Task: estimate the r²SCAN+rVV10 result for Hg3Tl6SeS2 (C2/m).
Answer: plasma frequency 2.71 eV, Fermi velocity v_F (rms) 6.79 ×10⁵ m/s, figure of merit ρ_0λ 48.2 ×10⁻¹⁶ Ω m², ħω_p,min 2.56 eV, Drude plasma energy (maximum over directions) 2.97 eV and ρλ product along the best axis 41.1 ×10⁻¹⁶ Ω m²

Task: estimate the r2SCAN result for Sr2MgPtO6 (Fm-3m).
Answer: plasma frequency 1.97 eV, Fermi velocity v_F (rms) 2.43 ×10⁵ m/s and figure of merit ρ_0λ 31.2 ×10⁻¹⁶ Ω m²

Task: estimate the r2SCAN result for Hf4Co3Rh (R-3m).
Answer: plasma frequency 3.68 eV, Fermi velocity v_F (rms) 4.61 ×10⁵ m/s, figure of merit ρ_0λ 17.7 ×10⁻¹⁶ Ω m², ħω_p,min 3.61 eV, Drude plasma energy (maximum over directions) 3.81 eV and ρλ product along the best axis 16.4 ×10⁻¹⁶ Ω m²

Task: estimate the r2SCAN result for Ca5YPt6 (Cmmm).
Answer: plasma frequency 4.36 eV, Fermi velocity v_F (rms) 9.27 ×10⁵ m/s, figure of merit ρ_0λ 25.4 ×10⁻¹⁶ Ω m², ħω_p,min 4.29 eV, Drude plasma energy (maximum over directions) 4.47 eV and ρλ product along the best axis 24.5 ×10⁻¹⁶ Ω m²

Task: estimate the r2SCAN result for Hf3Ti (Imm2).
Answer: plasma frequency 3.95 eV, Fermi velocity v_F (rms) 4.24 ×10⁵ m/s, figure of merit ρ_0λ 13.9 ×10⁻¹⁶ Ω m², ħω_p,min 3.93 eV, Drude plasma energy (maximum over directions) 3.99 eV and ρλ product along the best axis 13.2 ×10⁻¹⁶ Ω m²

Task: estimate the r2SCAN result for Ti3IrCu2 (Cmmm).
Answer: plasma frequency 2.52 eV, Fermi velocity v_F (rms) 2.14 ×10⁵ m/s, figure of merit ρ_0λ 19.1 ×10⁻¹⁶ Ω m², ħω_p,min 1.26 eV, Drude plasma energy (maximum over directions) 3.35 eV and ρλ product along the best axis 12.0 ×10⁻¹⁶ Ω m²

Task: estimate the r2SCAN result for CaIr4Ge2 (P42/mnm).
Answer: plasma frequency 3.21 eV, Fermi velocity v_F (rms) 4.37 ×10⁵ m/s, figure of merit ρ_0λ 22.0 ×10⁻¹⁶ Ω m², ħω_p,min 3.02 eV, Drude plasma energy (maximum over directions) 3.57 eV and ρλ product along the best axis 17.0 ×10⁻¹⁶ Ω m²